Simulation summary

Crystal & Space group & Theory & Result \\
\hline
trigonal PtIrRh & P3m1, #156 & r2SCAN & n(Rh 4d) per atom summed over filled states 8.1; band center ε_4d − E_F of occupied Rh states -3.15 eV; n(Ir 5d) per atom summed over filled states 7.8; band center ε_5d − E_F of occupied Ir states -3.76 eV; n(Pt 5d) per atom summed over filled states 8.9; band center ε_5d − E_F of occupied Pt states -3.92 eV \\
monoclinic ordered SnTe₀.₂Se₀.₈ & C2/m, #12 & r²SCAN+rVV10 & n(Sn 5s) per atom summed over filled states 1.9; band center ε_5s − E_F of occupied Sn states -6.50 eV; n(Sn 5p) per atom summed over filled states 1.8; n(Te 5s) per atom summed over filled states 1.8; band center ε_5s − E_F of occupied Te states -11.91 eV; n(Te 5p) per atom summed over filled states 4.3 \\
orthorhombic Cu₂Pd₅Si & Pbam, #55 & r2SCAN & n(Pd 4d) per atom summed over filled states 9.4; band center ε_4d − E_F of occupied Pd states -3.08 eV; n(Cu 3d) per atom summed over filled states 9.8; band center ε_3d − E_F of occupied Cu states -2.17 eV; n(Si 3p) per atom summed over filled states 2.6; band center ε_3p − E_F of occupied Si states -4.77 eV \\
trigonal Y₃GeSe₂ & P3̄m1, #164 & r2SCAN & n(Y 4d) per atom summed over filled states 2.0; n(Ge 4s) per atom summed over filled states 1.3; band center ε_4s − E_F of occupied Ge states -8.22 eV; n(Ge 4p) per atom summed over filled states 3.3; band center ε_4p − E_F of occupied Ge states -1.80 eV; n(Se 4p) per atom summed over filled states 4.7 \\